First-principles data

crystal, symmetry, functional, result
L12 FePt3, Pm-3m, PBE+D3, unit-cell volume (Z = 1) 57.76 Å³
LiAlSiSe4, I-4, HSEsol, unit cell volume 337.8 Å³; number of atoms in the cell 14